DFT results

Task: estimate the r²SCAN+SOC result for electrons in La2YSbO7 in Imma.
Answer: highest power factor over relaxation time (300 K) 3.0 ×10¹⁰ W/(m K² s), highest power factor over relaxation time (600 K) 7.9 ×10¹⁰ W/(m K² s) and highest power factor over relaxation time (900 K) 13 ×10¹⁰ W/(m K² s)

Task: estimate the HSE06+SOC result for holes in ZnGa₂Te₃Se in P1.
Answer: highest power factor over relaxation time (300 K) 5.8 ×10¹⁰ W/(m K² s), highest power factor over relaxation time (600 K) 21 ×10¹⁰ W/(m K² s) and highest power factor over relaxation time (900 K) 39 ×10¹⁰ W/(m K² s)

Q: What does HSE06+SOC give for holes in hexagonal cupric sulfide?
A: The highest power factor over relaxation time (300 K) is 0.55 ×10¹⁰ W/(m K² s), the highest power factor over relaxation time (600 K) is 2.4 ×10¹⁰ W/(m K² s) and the highest power factor over relaxation time (900 K) is 6.3 ×10¹⁰ W/(m K² s).

Task: estimate the HSE06+SOC result for holes in P₂S₇ in P2₁/c.
Answer: highest power factor over relaxation time (300 K) 7.8 ×10¹⁰ W/(m K² s), highest power factor over relaxation time (600 K) 11 ×10¹⁰ W/(m K² s) and highest power factor over relaxation time (900 K) 12 ×10¹⁰ W/(m K² s)

Q: What does HSE06+SOC give for electrons in BiZrO4 in P-1?
A: The highest power factor over relaxation time (300 K) is 4.4 ×10¹⁰ W/(m K² s), the highest power factor over relaxation time (600 K) is 11 ×10¹⁰ W/(m K² s) and the highest power factor over relaxation time (900 K) is 15 ×10¹⁰ W/(m K² s).

Q: What does r²SCAN+SOC give for conduction electrons in AsTeS₂ in P1 (remark: The undoped crystal's own electrons and holes change the coefficient by 10 μV/K or more up to 10¹⁸ per cm³ at 900 K, and the second set's often at heavier doping and lower temperature too. Those values hang on the gap, and on giving electrons and holes the same relaxation time. r2SCAN usually makes a gap too narrow. HSE06 gives these bands a gap of 1.45 eV)?
A: The highest power factor over relaxation time (300 K) is 8.6 ×10¹⁰ W/(m K² s), the highest power factor over relaxation time (600 K) is 20 ×10¹⁰ W/(m K² s) and the highest power factor over relaxation time (900 K) is 30 ×10¹⁰ W/(m K² s).